DFT results

r2SCAN gives GaMoSbO6 (P42nm) a T_CW of -131 K. r2SCAN+U+rVV10 gives K2WBr6 (I4/m) a centroid of the K-projected phonon DOS of 85 cm⁻¹, a centroid of the W-projected phonon DOS of 129 cm⁻¹ and a centroid of the Br-projected phonon DOS of 109 cm⁻¹.